DFT results

Ir4NiPd3Si4 (space group I-42m) by LDA (remark: doubtful: it includes the strain energy of another functional's geometry) → formation energy -0.4 eV/atom
ordered Sn0.8Ge0.2Te0.8Se0.2 (space group #160) by r²SCAN and r²SCAN+rVV10 → static dielectric constant 318